Simulation summary

When alpha-AgSbS2 (space group C2/c) is calculated with r²SCAN with spin–orbit coupling, the intrinsic S at 900 K is -366 μV/K.
When Sr3In5 (space group Cmcm) is calculated with HSE06 with spin–orbit coupling, the thermoelectric power of the undoped crystal parallel to the c axis at room temperature is 12 μV/K, the thermoelectric power of the undoped crystal parallel to the c axis at 600 K is 25 μV/K and the thermoelectric power of the undoped crystal parallel to the c axis at 900 K is 35 μV/K.
We ran HSE06 with spin–orbit coupling on Al2SbAs (space group I-42d) and found that its Seebeck coefficient along a at zero doping and T = 900 K is -266 μV/K and its thermoelectric power of the undoped crystal parallel to the c axis at 900 K is -146 μV/K.
We ran r²SCAN with spin–orbit coupling on Ag2Se (space group Pnma) (remark: The undoped crystal's own electrons and holes change the coefficient by 10 μV/K or more up to 10¹⁹ per cm³ at 300 K, up to 10²⁰ at 600 K and up to 10²⁰ at 900 K, and the second set's often at heavier doping and lower temperature too. Those values hang on the gap, and on giving electrons and holes the same relaxation time. r2SCAN usually makes a gap too narrow. HSE06 gives these bands a gap of 0.28 eV) and found that its intrinsic S at room temperature is 16 μV/K, its intrinsic S at 600 K is 21 μV/K and its intrinsic S at 900 K is 15 μV/K.
We ran HSE06 with spin–orbit coupling on W3MoSe8 (space group P-6m2) and found that its intrinsic S at 600 K is -131 μV/K and its intrinsic S at 900 K is -28 μV/K.
When PtSe2 (space group R-3m) is calculated with r²SCAN with spin–orbit coupling (remark: The undoped crystal's own electrons and holes change the coefficient by 10 μV/K or more up to 10¹⁹ per cm³ at 600 K and up to 10²⁰ at 900 K, and the second set's often at heavier doping and lower temperature too. Those values, of which some even have their sign reversed, hang on the gap, and on giving electrons and holes the same relaxation time. r2SCAN usually makes a gap too narrow. HSE06 gives these bands a gap of 0.76 eV), the Seebeck coefficient along a at zero doping and T = 300 K is -564 μV/K, the Seebeck coefficient along a at zero doping and T = 600 K is -290 μV/K, the Seebeck coefficient along a at zero doping and T = 900 K is -204 μV/K, the thermoelectric power of the undoped crystal parallel to the c axis at 600 K is -159 μV/K and the thermoelectric power of the undoped crystal parallel to the c axis at 900 K is -166 μV/K.
We ran HSE06 with spin–orbit coupling on BaAg2SnSeS3 (space group P1) and found that its intrinsic S at 600 K is -183 μV/K and its intrinsic S at 900 K is -100 μV/K.
When Mg2Rh5AlB2 (space group P4/mbm) is calculated with r²SCAN with spin–orbit coupling (remark: The undoped crystal's own electrons and holes change the coefficient by 10 μV/K or more up to 10²¹ per cm³ at 300 K, up to 10²¹ at 600 K and up to 10²¹ at 900 K, and the second set's often at heavier doping and lower temperature too. Those values hang on the overlap, and on giving electrons and holes the same relaxation time. r2SCAN can close a real gap), the intrinsic S at room temperature is 9 μV/K, the intrinsic S at 600 K is 16 μV/K and the intrinsic S at 900 K is 23 μV/K.
We ran r²SCAN with spin–orbit coupling on D024 TiPt3 (space group P6_3/mmc) (remark: The undoped crystal's own electrons and holes change the coefficient by 10 μV/K or more up to 10²¹ per cm³ at 300 K, up to 10²¹ at 600 K and up to 10²¹ at 900 K, and the second set's often at heavier doping and lower temperature too. Those values, of which some even have their sign reversed, hang on the overlap, and on giving electrons and holes the same relaxation time. HSE06 gives these bands no gap) and found that its Seebeck coefficient along a at zero doping and T = 300 K is 32 μV/K, its Seebeck coefficient along a at zero doping and T = 600 K is 57 μV/K, its Seebeck coefficient along a at zero doping and T = 900 K is 63 μV/K, its thermoelectric power of the undoped crystal parallel to the c axis at room temperature is -46 μV/K, its thermoelectric power of the undoped crystal parallel to the c axis at 600 K is -19 μV/K and its thermoelectric power of the undoped crystal parallel to the c axis at 900 K is 10 μV/K.
We ran r²SCAN with spin–orbit coupling on δ′-NbN (remark: The undoped crystal's own electrons and holes change the coefficient by 10 μV/K or more up to 10²¹ per cm³ at 300 K, up to 10²¹ at 600 K and up to 10²¹ at 900 K, and the second set's often at heavier doping and lower temperature too. Those values hang on the overlap, and on giving electrons and holes the same relaxation time. r2SCAN can close a real gap. HSE06 gives these bands no gap) and found that its intrinsic S at room temperature is 6 μV/K, its intrinsic S at 600 K is 12 μV/K and its intrinsic S at 900 K is 17 μV/K.
We ran r²SCAN with spin–orbit coupling on BaAg2SnSe2S2 (space group C2) (remark: The undoped crystal's own electrons and holes change the coefficient by 10 μV/K or more up to 10¹⁸ per cm³ at 900 K, and the second set's often at heavier doping and lower temperature too. Those values hang on the gap, and on giving electrons and holes the same relaxation time. r2SCAN usually makes a gap too narrow. HSE06 gives these bands a gap of 1.10 eV) and found that its Seebeck coefficient α without doping (third most conductive axis, T = 300 K) is -261 μV/K, its Seebeck coefficient α without doping (third most conductive axis, T = 600 K) is -142 μV/K and its Seebeck coefficient α without doping (third most conductive axis, T = 900 K) is -85 μV/K.
We ran r²SCAN with spin–orbit coupling on BaYCuSeS2 (space group Cmcm) and found that its intrinsic S at 900 K is -319 μV/K.
We ran HSE06 with spin–orbit coupling on Y3Ag3SnS8 (space group R-3m) and found that its intrinsic S at 600 K is -122 μV/K and its intrinsic S at 900 K is -85 μV/K.
We ran r²SCAN with spin–orbit coupling on IrS2 (space group Pnma) (remark: The undoped crystal's own electrons and holes change the coefficient by 10 μV/K or more up to 10¹⁸ per cm³ at 600 K and up to 10²⁰ at 900 K, and the second set's often at heavier doping and lower temperature too. Those values hang on the gap, and on giving electrons and holes the same relaxation time. r2SCAN usually makes a gap too narrow. HSE06 gives these bands a gap of 1.11 eV) and found that its intrinsic S at 600 K is 123 μV/K and its intrinsic S at 900 K is 101 μV/K.
When WMo2S6 (space group P3m1) is calculated with r²SCAN with spin–orbit coupling (remark: The undoped crystal's own electrons and holes change the coefficient by 10 μV/K or more up to 10¹⁸ per cm³ at 900 K, and the second set's often at heavier doping and lower temperature too. Those values hang on the gap, and on giving electrons and holes the same relaxation time. r2SCAN usually makes a gap too narrow. HSE06 gives these bands a gap of 1.45 eV), the Seebeck coefficient along a at zero doping and T = 600 K is -200 μV/K and the Seebeck coefficient along a at zero doping and T = 900 K is -99 μV/K.
When Bi2SnSe4 (space group R-3m) is calculated with r²SCAN with spin–orbit coupling (remark: The undoped crystal's own electrons and holes change the coefficient by 10 μV/K or more up to 10¹⁹ per cm³ at 300 K, up to 10²⁰ at 600 K and up to 10²⁰ at 900 K, and the second set's often at heavier doping and lower temperature too. Those values hang on the gap, and on giving electrons and holes the same relaxation time. r2SCAN usually makes a gap too narrow. HSE06 gives these bands a gap of 0.20 eV), the Seebeck coefficient along a at zero doping and T = 300 K is -58 μV/K, the thermoelectric power of the undoped crystal parallel to the c axis at room temperature is 251 μV/K, the thermoelectric power of the undoped crystal parallel to the c axis at 600 K is 304 μV/K and the thermoelectric power of the undoped crystal parallel to the c axis at 900 K is 309 μV/K.